Task: estimate the r²SCAN result for PbSb2O6-type strontium metaantimonate.
Answer: unit-cell volume (9 atoms) 130.9 Å³

Task: estimate the r²SCAN result for Sr2Te7O16 (P1).
Answer: unit-cell volume (Z = 1) 430.5 Å³

Q: What does SG4 give for Ba6ZrSe5S3 (Fmm2)?
A: The unit-cell volume (Z = 4) is 2046 Å³ and the volume per atom is 34.10 Å³.

Task: estimate the GGA-PBEsol result for Ba2SrBi2 (P-3m1).
Answer: unit-cell volume 215.2 Å³, number of formula units Z 1 and volume per atom 43.05 Å³

Q: What does GGA-PBEsol give for Sn7Si (P3m1)?
A: The unit-cell volume is 276.6 Å³, the number of formula units Z is 1 and the volume per atom is 34.58 Å³.

Task: estimate the PET-OMat-S (machine-learned potential) result for VMn (Imma).
Answer: unit-cell volume (8 atoms) 95.14 Å³

Q: What does r²SCAN give for tantalum digermanide (I4/mmm)?
A: The unit-cell volume (Z = 2) is 96.56 Å³.

Q: What does r²SCAN give for Pd2CuCd (P4/mmm)?
A: The unit-cell volume is 60.08 Å³ and the number of formula units Z is 1.